DFT results

DFT (r2SCAN) gives Pd$_{6}$GaAl (space group P4/mmm) an average Bader volume of Pd of 16.3 Å3, an average Bader volume of Ga of 12.0 Å3 and an average Bader volume of Al of 7.0 Å3. DFT (r2SCAN) predicts that Zr$_{3}$Pd (space group Cmcm) has an average Bader volume of Zr of 20.0 Å3 and an average Bader volume of Pd of 24.6 Å3. DFT (r2SCAN) predicts that RaRh$_{4}$O$_{8}$ (space group R$\bar{3}$m) has an average Bader volume of Ra of 31.2 Å3, an average Bader volume of Rh of 11.9 Å3 and an average Bader volume of O of 13.2 Å3. DFT (r2SCAN) gives La$_{2}$MgPd$_{3}$Ge$_{4}$ (space group P$\bar{4}$m2) an average Bader volume of La of 22.2 Å3, an average Bader volume of Mg of 6.3 Å3, an average Bader volume of Pd of 21.6 Å3 and an average Bader volume of Ge of 21.3 Å3. r²SCAN+rVV10 gives RbLiPbS$_{2}$ (space group C2/m) an average Bader volume of Rb of 28.9 Å3, an average Bader volume of Li of 3.5 Å3, an average Bader volume of Pb of 34.3 Å3 and an average Bader volume of S of 36.8 Å3. DFT (r2SCAN) predicts that BiIn$_{2}$SbO$_{8}$ (space group Cmmm) has an average Bader volume of Bi of 13.0 Å3, an average Bader volume of In of 11.4 Å3, an average Bader volume of Sb of 9.3 Å3 and an average Bader volume of O of 13.6 Å3. DFT (r2SCAN) predicts that CrB-type ThCo has an average Bader volume of Th of 23.1 Å3 and an average Bader volume of Co of 17.7 Å3. DFT (r2SCAN) predicts that TaNb5Ru6 (space group Cmmm) has an average Bader volume of Ta of 12.7 Å3, an average Bader volume of Nb of 13.5 Å3 and an average Bader volume of Ru of 18.3 Å3. r²SCAN+U predicts that NiRhCm$_{2}$O$_{6}$ (space group P2$_{1}$/c) has an average Bader volume of Ni of 8.4 Å3, an average Bader volume of Rh of 10.8 Å3, a mean Bader volume per curium atom of 15.9 Å3 and an average Bader volume of O of 11.2 Å3. DFT (r2SCAN) gives Ga2Si2O7 (space group P21/c) an average Bader volume of Ga of 7.9 Å3, an average Bader volume of Si of 2.7 Å3 and an average Bader volume of O of 14.2 Å3. r²SCAN+rVV10 gives RbBrCl$_{6}$ (space group C2/m) an average Bader volume of Rb of 26.8 Å3, an average Bader volume of Br of 27.2 Å3 and an average Bader volume of Cl of 30.6 Å3. DFT (r2SCAN) gives La5Fe2Bi (space group Fmmm) an average Bader volume of La of 28.7 Å3, an average Bader volume of Fe of 27.8 Å3 and an average Bader volume of Bi of 44.5 Å3. r²SCAN+U+rVV10 gives Rb$_{2}$TlVI$_{6}$ (space group R$\bar{3}$) an average Bader volume of Rb of 32.2 Å3, an average Bader volume of Tl of 32.0 Å3, an average Bader volume of V of 11.7 Å3 and an average Bader volume of I of 51.6 Å3. DFT (r2SCAN) predicts that TiV$_{2}$Sn (space group P4$_{2}$/mmc) has an average Bader volume of Ti of 12.5 Å3, an average Bader volume of V of 14.6 Å3 and an average Bader volume of Sn of 25.4 Å3. DFT (r2SCAN) predicts that Ba2In6Sn3 (space group P-62m) has an average Bader volume of Ba of 30.7 Å3, an average Bader volume of In of 29.5 Å3 and an average Bader volume of Sn of 36.4 Å3. DFT (r2SCAN) predicts that kojonenite (Pd$_{7}$SnTe$_{2}$) has an average Bader volume of Pd of 17.9 Å3, an average Bader volume of Sn of 16.1 Å3 and an average Bader volume of Te of 21.1 Å3.